Calculated properties

| crystal | space group | theory | result |
|---|---|---|---|
| YNi6Si4 | P-6m2 | r2SCAN | ρ(300 K) 24.0 uOhm cm |
| NaRuF6 | R-3 | BLYP | lowest Γ-point phonon frequency excluding acoustic modes (imaginary reported as negative) 98.06 cm^-1 |